Cu3(AsO4)2 (P-1)
functional: r2SCAN+rVV10
conventional cell volume (Z = 1): 150.2 Å³

InAl₃AsSb₃ (Amm2, #38)
functional: DFT-PBEsol
cell volume V: 460.9 Å³
number of formula units Z: 2